First-principles data

When calcite-type AlBO3 in R-3c is calculated with HSE06@PBE, the computed Eg is 8.0 eV. We ran HSE on Ga3AlSb4 in I-42m and found that its computed Eg is 1.1 eV.